Task: estimate the r²SCAN+rVV10 result for a neutral vacant selenium site in tetragonal Cd5Tl2Se8 (I-4m2).
Answer: change of the net moment by a vacancy 0.00 μB